Computed values

| formula | symmetry | theory | unit cell volume (14 atoms) [Å³] |
|---|---|---|---|
| Mg3Pt2Zn2 | C2/m, monoclinic | DFT-r2SCAN | 219.2 |